DFT results

crystal	space group	theory	remark	total magnetic moment per formula unit [μB]
SnBiAsTe	R3m	r²SCAN	-	0.00
Zr2TaC3	P-3m1, no. 164	r²SCAN	-	0.00
PtB	P63/mmc	r²SCAN	-	0.00
stephanite (Ag5SbS4)	-	r2SCANh	-	0.00
CsOsO3F3	P-1, no. 2	r2SCAN+rVV10	-	0.00
Mn2Ir	I4/mmm	r²SCAN	-	0.00
CoNiCu	I4mm, no. 107	r²SCAN	another spin order may be lower	2.47
Mn3CSb	R-3m, no. 166	r²SCAN	-	0.00
9R-barium manganite	-	HSE	-	0.00
La2Al9	Cmcm	r²SCAN	-	0.00
V3F8	R-3, no. 148	r2SCAN+U	-	7.00
TiNiRuAl	F-43m, no. 216	r²SCAN	-	0.79
YZrGe2	Pmn21	r2SCAN+rVV10	-	0.00
Ba3AgCrN3	P63/m	r²SCAN	-	0.00
HfTaBe4	P6/mmm, no. 191	r²SCAN	-	0.00
HfNi6Si4	R-3m	r²SCAN	the magnetic order is undecided	1.24
La4Ce3AcN8	R-3m, no. 166	r²SCAN	-	0.00
Ni2GeO4	Fd-3m	DFT-LDA	other calculations of this phase find no net moment	4.00
Zr8O2N7	R-3m, no. 166	r²SCAN	-	0.00
defect chalcopyrite HgAl2Se4	-	r2SCAN+rVV10	-	0.00
sodium tetrachloroindate	Pbcn, no. 60	r2SCAN+rVV10	-	0.00
FeCo2Ge2	P-6m2, no. 187	r²SCAN	-	5.32
RuP4H4	C2/c, no. 15	r²SCAN	-	0.00
Ba2Be2O(BO3)2	P312	r²SCAN	-	0.00
GdBi3Fe4O12	Pm	PBE+U	-	7.0
Cs2FeO3	C2/c, no. 15	r2SCAN+U	-	0.00
ThAu2Sn	P6_3/mmc, no. 194	r²SCAN	-	0.00
Hf2MnCo	P4/mmm, no. 123	r²SCAN	-	0.27
TlICl	C2/c, no. 15	r2SCAN+rVV10	-	0.00
Ca2NiAsO6	I4/m, no. 87	r²SCAN	another spin order may be lower	1.07
WNbVMoO10	Pmm2, no. 25	LAK	-	0.10
Au3Cd5	I4/mcm	r²SCAN	-	0.00